DFT results

Formula & Space group & Theory & Remark & Top optical phonon [cm-1] \\
\hline
Al₂CuAgS₄ & I-42m, tetragonal & r2SCAN & without LO-TO splitting & 453 \\